First-principles data

crystal; space group; system; theory; result
SrFe2O4; Pnma; element: Sr; harmonic phonons in HSE06 (as a correction to r2SCAN's, with PBEsol+U's Born charges); "HSE06 ratio of the top to the bottom of the first phonon gap (1 if gapless) 1; vibrational zero-point energy (ZPE) with the HSE06 hybrid functional 59.8 meV per atom; vibrational entropy at 298 K (HSE06) 137.2 J/(mol K); HSE06 harmonic constant-volume heat capacity C_V at 298 K 140.7 J/(mol K); HSE06 Sr-projected mean phonon frequency 167 cm^-1; average force constant of strontium (HSE06) 169 N/m"
ordered In0.25Al0.75N; Pmn21; -; harmonic phonons in HSE06 (as a correction to r2SCAN's); "HSE06 ratio of the top to the bottom of the first phonon gap (1 if gapless) 1.27; vibrational zero-point energy (ZPE) with the HSE06 hybrid functional 89.7 meV per atom; vibrational entropy at 298 K (HSE06) 25.6 J/(mol K); HSE06 harmonic constant-volume heat capacity C_V at 298 K 32.0 J/(mol K)"
ZnSn(BO3)2; R-3; element: Sn; harmonic phonons in HSE06 (as a correction to r2SCAN's); "HSE06 ratio of the top to the bottom of the first phonon gap (1 if gapless) 1.3; vibrational zero-point energy (ZPE) with the HSE06 hybrid functional 100.5 meV per atom; vibrational entropy at 298 K (HSE06) 144 J/(mol K); HSE06 harmonic constant-volume heat capacity C_V at 298 K 155 J/(mol K); HSE06 Sn-projected mean phonon frequency 209 cm^-1; average force constant of tin (HSE06) 426 N/m"
V2SiO4; Pnma; element: V; harmonic phonons in HSE06 (as a correction to r2SCAN's, with PBEsol+U's Born charges); "HSE06 ratio of the top to the bottom of the first phonon gap (1 if gapless) 1.03; vibrational zero-point energy (ZPE) with the HSE06 hybrid functional 82.8 meV per atom; vibrational entropy at 298 K (HSE06) 104.3 J/(mol K); HSE06 harmonic constant-volume heat capacity C_V at 298 K 120.4 J/(mol K); HSE06 V-projected mean phonon frequency 251 cm^-1; average force constant of vanadium (HSE06) 220 N/m"
Ta2VB3O12; I41/amd; -; harmonic phonons in HSE06 (as a correction to r2SCAN's); "HSE06 ratio of the top to the bottom of the first phonon gap (1 if gapless) 1.01; vibrational zero-point energy (ZPE) with the HSE06 hybrid functional 103.2 meV per atom; vibrational entropy at 298 K (HSE06) 203 J/(mol K); HSE06 harmonic constant-volume heat capacity C_V at 298 K 263 J/(mol K)"
CaZr5O11; Cmcm; -; harmonic phonons in HSE06 (as a correction to r2SCAN's); "HSE06 ratio of the top to the bottom of the first phonon gap (1 if gapless) 1; vibrational zero-point energy (ZPE) with the HSE06 hybrid functional 64.9 meV per atom; vibrational entropy at 298 K (HSE06) 342 J/(mol K); HSE06 harmonic constant-volume heat capacity C_V at 298 K 328 J/(mol K)"